First-principles data

LaTeO4F (C2/m) by r2SCAN meta-GGA => phonon entropy at 50 K 23.8 J/(mol K), phonon entropy at 100 K 65.1 J/(mol K), phonon entropy at 200 K 135.8 J/(mol K), phonon entropy at 298 K 187.6 J/(mol K), phonon entropy at 600 K 294.7 J/(mol K), phonon entropy at 1000 K 379.4 J/(mol K)
Ag4Zn5Al2 (P2/m) by r2SCAN meta-GGA => hull distance 94 meV atom⁻¹, cohesive energy of the solid 2.32 eV/atom, DOS(E_F) 0.25 per eV per atom, bare electronic specific heat coefficient γ 6.4 mJ/(mol K²), theoretical density 7.50 g cm⁻³
Na3TlNp2Te6 (C2/m) by r2SCAN+rVV10 => hull distance 30 meV atom⁻¹, cohesive energy of the solid 3.60 eV/atom, DOS(E_F) 0.29 per eV per atom, bare electronic specific heat coefficient γ 8.3 mJ/(mol K²), theoretical density 6.41 g cm⁻³, formation energy per atom including spin-orbit coupling -1.028 eV/atom
Sc2C (P63/mmc) by r2SCAN meta-GGA => hull distance 46 meV atom⁻¹, DOS(E_F) 0.45 per eV per atom, bare electronic specific heat coefficient γ 3.15 mJ/(mol K²), theoretical density 3.13 g cm⁻³
V2W3Ru (I41/amd) by r2SCAN meta-GGA => hull distance 89 meV atom⁻¹, cohesive energy of the solid 6.69 eV/atom, DOS(E_F) 0.64 per eV per atom, bare electronic specific heat coefficient γ 9.00 mJ/(mol K²), theoretical density 14.24 g cm⁻³, formation energy per atom including spin-orbit coupling -0.087 eV/atom
BaO (P63/mmc) by r2SCAN+rVV10 => molar heat capacity at constant volume at 50 K 16.0 J/(mol K), molar heat capacity at constant volume at 100 K 30.6 J/(mol K), molar heat capacity at constant volume at 200 K 42.4 J/(mol K), molar heat capacity at constant volume at 298 K 46.2 J/(mol K), molar heat capacity at constant volume at 600 K 48.8 J/(mol K), molar heat capacity at constant volume at 1000 K 49.6 J/(mol K) [experiment: BaO (Fm-3m): heat capacity 47.8 J/(mol K) (298 K)]
Ba2Zn4GaSn3 (P-4m2) by r2SCAN meta-GGA => hull distance 13 meV atom⁻¹, cohesive energy of the solid 2.71 eV/atom, DOS(E_F) 0.31 per eV per atom, bare electronic specific heat coefficient γ 7.2 mJ/(mol K²), theoretical density 6.48 g cm⁻³, formation energy per atom including spin-orbit coupling -0.452 eV/atom
Ta5Nb4 (Fmmm) by r2SCAN meta-GGA => hull distance 3 meV atom⁻¹, cohesive energy of the solid 7.28 eV/atom, DOS(E_F) 1.26 per eV per atom, bare electronic specific heat coefficient γ 26.82 mJ/(mol K²), theoretical density 13.07 g cm⁻³, formation energy per atom including spin-orbit coupling -0.007 eV/atom
KBe2(BO3)F2 (R32) by r2SCAN meta-GGA => molar heat capacity at constant volume at 50 K 28.8 J/(mol K), molar heat capacity at constant volume at 100 K 61.2 J/(mol K), molar heat capacity at constant volume at 200 K 106.2 J/(mol K), molar heat capacity at constant volume at 298 K 138.6 J/(mol K), molar heat capacity at constant volume at 600 K 189.9 J/(mol K), molar heat capacity at constant volume at 1000 K 209.7 J/(mol K)
Ni2AuAl3 (P4/mmm) by r2SCAN meta-GGA => hull distance 50 meV atom⁻¹, cohesive energy of the solid 4.45 eV/atom, DOS(E_F) 0.30 per eV per atom, bare electronic specific heat coefficient γ 4.20 mJ/(mol K²), theoretical density 8.31 g cm⁻³, formation energy per atom including spin-orbit coupling -0.545 eV/atom
SrNi2Cu (R3m) by r2SCAN meta-GGA => hull distance 15 meV atom⁻¹, cohesive energy of the solid 3.78 eV/atom, DOS(E_F) 0.54 per eV per atom, bare electronic specific heat coefficient γ 5.04 mJ/(mol K²), theoretical density 6.04 g cm⁻³
MoIrP (Pnma) by r2SCAN meta-GGA => hull distance 47 meV atom⁻¹, cohesive energy of the solid 5.93 eV/atom, DOS(E_F) 0.19 per eV per atom, bare electronic specific heat coefficient γ 1.35 mJ/(mol K²), theoretical density 12.76 g cm⁻³, formation energy per atom including spin-orbit coupling -0.532 eV/atom
FeB-type YPt (Pnma) by r2SCAN meta-GGA => molar heat capacity at constant volume at 50 K 23.8 J/(mol K), molar heat capacity at constant volume at 100 K 39.8 J/(mol K), molar heat capacity at constant volume at 200 K 47.0 J/(mol K), molar heat capacity at constant volume at 298 K 48.6 J/(mol K), molar heat capacity at constant volume at 600 K 49.6 J/(mol K), molar heat capacity at constant volume at 1000 K 49.8 J/(mol K)
Ca3Ni2Zn2P4 (P-3m1) by r2SCAN meta-GGA => hull distance 38 meV atom⁻¹, cohesive energy of the solid 3.84 eV/atom, DOS(E_F) 0.35 per eV per atom, bare electronic specific heat coefficient γ 9.0 mJ/(mol K²), theoretical density 4.08 g cm⁻³
CaPd3O6 (Cmmm) by harmonic phonons in HSE06 (with r2SCAN's Born charges) => high-to-low edge ratio of the lowest-lying vibrational band gap with the HSE06 hybrid functional (1 for a gapless spectrum) 1, ZPE (HSE06) 75.0 meV atom⁻¹, HSE06 vibrational entropy S_vib at 298 K 159 J/(mol K), harmonic vibrational specific heat C_v at T = 298 K calculated with HSE06 180 J/(mol K)
TiPtS2Se2 (P-3m1), pressure: 6 GPa by PBEsol+DMFT => coefficient of the T-linear term in the electronic heat capacity 4.362 mJ/(mol K²)
ScZrRhCu (F-43m), pressure: 12 GPa by PBEsol+DMFT => coefficient of the T-linear term in the electronic heat capacity 6.308 mJ/(mol K²)
W3MoTe2Se2S4 (P3m1) by r2SCAN+rVV10 => hull distance 95 meV atom⁻¹, cohesive energy of the solid 5.09 eV/atom, DOS(E_F) 0.06 per eV per atom, bare electronic specific heat coefficient γ 1.7 mJ/(mol K²), theoretical density 8.05 g cm⁻³, formation energy per atom including spin-orbit coupling -0.574 eV/atom
Ir4Zn (I4/m) by r2SCAN meta-GGA => hull distance 29 meV atom⁻¹, cohesive energy of the solid 6.06 eV/atom, DOS(E_F) 0.49 per eV per atom, bare electronic specific heat coefficient γ 5.80 mJ/(mol K²), theoretical density 19.73 g cm⁻³, formation energy per atom including spin-orbit coupling -0.066 eV/atom
TaTiPtSe6 (Cm) by PBEsol+DMFT => coefficient of the T-linear term in the electronic heat capacity 12.411 mJ/(mol K²)
HfZrRh (I4mm) by r2SCAN meta-GGA => hull distance 14 meV atom⁻¹, cohesive energy of the solid 6.45 eV/atom, DOS(E_F) 0.69 per eV per atom, bare electronic specific heat coefficient γ 4.86 mJ/(mol K²), theoretical density 10.9 g cm⁻³, formation energy per atom including spin-orbit coupling -0.623 eV/atom
MnGaAl3 (Imma), +1.5% biaxial strain in the (001) plane, other dimensions held by PBEsol+DMFT => coefficient of the T-linear term in the electronic heat capacity 12.325 mJ/(mol K²)
NiAuSn (I4/mmm) by PBEsol+DMFT => coefficient of the T-linear term in the electronic heat capacity 6.198 mJ/(mol K²)
Ru5CoNi2 (I4/mmm), pressure: 4 GPa by PBEsol+DMFT => coefficient of the T-linear term in the electronic heat capacity 58.344 mJ/(mol K²)